DFT results

- Sr4O3F2 [C2/m]: r²SCAN unit-cell volume 340.7 Å³, number of formula units Z 2, volume per atom 18.93 Å³